Computed values

[hybrid DFT (HSE06)] CuGaSeS (I2_12_12_1, No. 24), V_Se: transition level above valence band (+2/0) = 0.19 eV, transition level below conduction band (+2/0) = 1.55 eV
[DFT (r2SCAN)] hexagonal diuranium trinitride: mean Bader basin volume (U) = 16.2 Å³, mean Bader basin volume (N) = 12.0 Å³
[r2SCAN+U] NiV2O6·4H2O (C2/c), (001) surface, ending in H over O (out of VO2H2), O, VOH2 (out of VO2H2) and 2 O, from the bulk band edges: surface electron affinity = 4.69 eV
[r2SCAN+D3(BJ)-ATM] M'-yttrium orthotantalate (P2/c, No. 13), Na_Ta, Na doping level: 25%: net spin moment of the cell = 4 μB, largest spin moment on one atom = 0.785 μB
[DFT (PBEsol)] Mg4PtZnGe2 (P-6m2, No. 187): density of states within about 0.2 eV of the Fermi level = 0.394 states/eV per atom
[r2SCAN+rVV10] LiGdHfO4 (Pnma, No. 62) (remark: the magnetic order is undecided): magnetic moment = 0.00 μB/atom
[r2SCAN with HSE06 band edges] LiAuF4 (lithium tetrafluoroaurate) (C2/c, No. 15), S_F, Wyckoff position 8f (0.11, 0.1, 0.68): unpaired electrons (charge +2) = 1, unpaired electrons (charge +1) = 0.00, unpaired electrons (charge 0) = 1, unpaired electrons (charge -1) = 0.00
[DFT (r2SCAN)] Mg6Pd5Sn (Immm, No. 71): field gradient Vzz (Sn) = -3.91 ×10²¹ V/m², field gradient's asymmetry (Sn) = 0.22
[r2SCAN+rVV10] WSTe/GeSe bilayer: binding energy = 20.27 meV/Å², spacing = 3.555 Å, interface dipole = -0.142 eV
[DFT (r2SCAN)] Ti4RuCoCu2 (P4mm), (110) surface, 8.6 Å film (remark: doubtful): magnetic moment = 0.12 μB/atom
[r2SCAN+U shifted to the HSE06 gap] Li2CoW2O8 (P-1, No. 2): refractive index at long wavelengths = 2.15, electronic permittivity = 4.63, refractive index at 589 nm = 2.22, birefringence at long wavelengths = 0.129, birefringence at 589 nm = 0.148, Abbe number = 24
[DFT (r2SCAN)] Nb3Be3Ga2 (Cmcm, No. 63): mean interband ε2 from 800 to 2500 nm = 36
[r2SCAN+U] Sr3AlV2O9 (P-3m1, No. 164): magnetisation = 0.070 T, spin polarisation at Fermi level = 100 %
[r2SCAN+rVV10 with HSE06 band edges] Rh(111) on top of TiO2-terminated SrTiO3(001) (cubic perovskite type): electron barrier = 0.59 eV
[DFT (r2SCAN)] Ca3Y3AgS8 (R-3m, No. 166): field gradient Vzz (Y) = 5.37 ×10²¹ V/m², field gradient's asymmetry (Y) = 0.16
[DFT (r2SCAN)] Ba3CuGa3 (C2/m): states at the Fermi level per eV per atom of its element (Ba 5d) = 0.51, states at the Fermi level per eV per atom of its element (Cu 3d) = 0.14, states at the Fermi level per eV per atom of its element (Ga 4s) = 0.022, states at the Fermi level per eV per atom of its element (Ga 4p) = 0.65
[DFT (r2SCAN)] MoCr2Rh5 (I4/mmm, No. 139): shear modulus = 126 GPa, Young's modulus = 321 GPa, Poisson ratio = 0.27, density = 10.8 g/cm³, hydrostatic bulk modulus = 234 GPa, universal anisotropy index = 0.62
[r2SCAN+rVV10] Cu2Cd3Cl8 (C2/m): mean Bader basin volume (Cu) = 14.1 Å³, mean Bader basin volume (Cd) = 15.7 Å³, mean Bader basin volume (Cl) = 27.3 Å³
[vdW-DF3-opt2] K2AuAgO4 (Amm2, No. 38), (010) slab, 10.7 Å thick film (remark: doubtful: it includes the strain energy of another functional's geometry): surface energy = 0.31 J/m2
[r2SCAN+rVV10] Bi2TeS2 (R3m): distance to the next valence band = 0.37 eV
[DFT (r2SCAN)] Ag2ZnZr2F14 (C2/m, No. 12): electron mass (along b) = 1.8 m_e, electron mass (along a) = 19 m_e, electron mass (along c) = 38 m_e
[DFT (PBEsol)] Mg3ZnS3Se (P3m1, No. 156): lowest optical phonon at the zone centre (negative if imaginary) = 45.04 cm⁻¹
[r2SCAN+rVV10 with HSE06 band edges] CuAlSe2(110) (I-42d)/SnO(001) (P4/nmm) interface: valence offset (film less substrate) = -0.62 eV, conduction offset (film less substrate) = 1.45 eV
[DFT (r2SCAN)] Rb4CuSi2O7 (P-1, No. 2): elastic constant (C24) = 14.6 GPa, elastic constant (C25) = 5.2 GPa, elastic constant (C26) = 8.0 GPa, elastic constant (C34) = 12.2 GPa, elastic constant (C35) = 0.8 GPa, elastic constant (C36) = 2.2 GPa